Computed values

compound  space group  theory  remark  result
LaCrSb3  Pbcm  r2SCAN+rVV10  -  Cr spin moment magnitude (with SOC) 3.18 μB
C14H10N2O5Zn  P2/c  r2SCAN+rVV10  -  number of electrons in occupied 2p states per N atom 3.1; occupied N 2p band center relative to the valence band maximum -4.07 eV; number of electrons in occupied 1s states per H atom 0.6; occupied H 1s band center relative to the valence band maximum -6.09 eV; number of electrons in occupied 3d states per Zn atom 9.9; occupied Zn 3d band center relative to the valence band maximum -4.85 eV
Ni3Cr2Sb(PO4)6  R3  r2SCAN+U  -  magnetic moment per atom 0.31 μB per atom
LaPd2Ge2  P4/nmm  r2SCAN meta-GGA  -  interband part of Im ε(ω) at a photon energy of 3 eV 6.6; interband part of Im ε(ω) at a photon energy of 5 eV 7.8
karrooite (MgTi2O5)  Cmcm  r2SCAN meta-GGA  -  root mean square displacement (RMSD) of oxygen atoms along a single axis at 0 K 5.5 pm; root mean square displacement (RMSD) of oxygen atoms along a single axis at 300 K 7.8 pm; root mean square displacement (RMSD) of magnesium atoms along a single axis at 0 K 4.9 pm; root mean square displacement (RMSD) of magnesium atoms along a single axis at 300 K 7.1 pm; root mean square displacement (RMSD) of titanium atoms along a single axis at 0 K 3.8 pm; root mean square displacement (RMSD) of titanium atoms along a single axis at 300 K 6.3 pm
Cr2S3  P21/m  r2SCAN meta-GGA  -  vibrational Helmholtz energy A_vib at 50 K 47 meV per atom; vibrational Helmholtz energy A_vib at 100 K 45 meV per atom; vibrational Helmholtz energy A_vib at 200 K 35 meV per atom; vibrational Helmholtz energy A_vib at 298 K 15 meV per atom; vibrational Helmholtz energy A_vib at 600 K -86 meV per atom; vibrational Helmholtz energy A_vib at 1000 K -279 meV per atom
Sr4Au5Ge3  Cm  r2SCAN meta-GGA  -  bulk modulus B0 44 GPa
La3Tl4Sn2  C2/m  PET-OMat-S (machine-learned potential)  -  bulk modulus B0 47 GPa
Ti4NiCu3  Pmm2  r2SCAN-L  -  density of states N(E) averaged over approximately EF ± 0.4 eV 0.664 states/eV per atom
InGe6Se8  R-3  r2SCAN+rVV10  -  exfoliation energy 21.3 meV/Å²; E_exf per atom 105 meV per atom; monolayer density of states at the Fermi level 0.78 per eV per atom; monolayer work function 5.60 eV; single-layer thickness (outermost atoms, center to center) 3.01 angstrom
antiperovskite Co3SnC  -  r2SCAN meta-GGA  -  E_form 0.15 eV per atom
TaNbRhPt  Pmmm  r2SCAN meta-GGA  -  bare intraband plasma frequency ħω_p 6.94 eV; lowest unscreened intraband plasma energy over electric-field directions 6.78 eV; lowest plasmon excitation energy 13.61 eV; solar absorptance αs (opaque) 36 %; luminous transmittance of a 10 nm thick film 14 %; hyperbolic spectral bandwidth Δ(ħω) 0.00 eV
CuCoHfS4  Imma  r2SCAN meta-GGA  -  number of electrons in occupied 3d states per Cu atom 9.7; occupied Cu 3d band center relative to the valence band maximum -2.12 eV; number of electrons in occupied 3d states per Co atom 7.6; occupied Co 3d band center relative to the valence band maximum -2.01 eV; number of electrons in occupied 5d states per Hf atom 2.6; number of electrons in occupied 3p states per S atom 4.7
ZrPtGe  F-43m  a photovoltaic cell's simulation (drift-diffusion, with HSE06's gap and AMSET on r2SCAN's bands)  -  monochromatic cell efficiency η at 638 nm 0.00 %
BaV4F12  I4/mmm  r2SCAN+U  -  maximum sphere-projected spin moment 1.91 μB; average spin splitting in the highest 1 eV of occupied states 0.013 eV; average spin splitting in the lowest 1 eV of unoccupied states 0.001 eV; ΔE (lowest non-altermagnetic order minus lowest altermagnetic order) 2.6 meV per magnetic atom
modified spinel Co2SiO4  -  r2SCAN+U  -  magnetic moment per atom 0.00 μB per atom
Ba2SrBi2  P4/mbm  r2SCAN+rVV10  -  small-sphere absorption in water over the 400–700 nm range 10 μm²/μm³; small-sphere absorption in water over the 700–1350 nm range 3.4 μm²/μm³
La2Ru2GeSi  P4mm  r2SCAN meta-GGA  -  bulk modulus B0 72 GPa
FeAsSe  P2/m  r2SCAN meta-GGA  -  magnetic moment per atom 0.00 μB per atom
W7Rh2Al  P4/mmm  r2SCAN meta-GGA  -  ρ_calc 16.49 g cm⁻³; signed distance to the hull of all other phases (positive above) 152 meV per atom; cohesive energy Ec 7.15 eV per atom; D(EF) 0.59 per eV per atom
TiP2S6(100) contacted by ZrW2(100)  -  r2SCAN+rVV10 with HSE06 band edges  this method failed a lab check: a barrier's change between two metals on one substrate  ΦBn 0.648 eV; ΦBp 1.68 eV
Y5CuS4  C2/m  r2SCAN meta-GGA  -  hyperbolic spectral bandwidth Δ(ħω) 0.00 eV; interband ε2 averaged over 800–2500 nm 31
Ga2VBr8  C2/m  HSE06 hybrid DFT  -  theoretical band-gap energy 3.16 eV
KMgP3O9  P-6c2  r2SCAN meta-GGA  -  Pugh's ratio B/G 1.61; longitudinal elastic wave velocity (vl) 6.61 km s⁻¹; speed of sound (transverse waves) 3.85 km s⁻¹; mean sound speed 4.27 km s⁻¹; Debye characteristic temperature 537 K; minimum lattice contribution to the thermal conductivity 1.4 W/(m K)